1. rock-salt ScP in Fm-3m: MACE-MPA-0 (machine-learned potential) cell volume V (Z = 4) 150.0 Å³, volume per atom 18.74 Å³
2. Ba2AuCu in R3m: DFT-LDA cell volume V (hexagonal axes) 406.7 Å³, number of formula units Z 3, volume per atom 33.89 Å³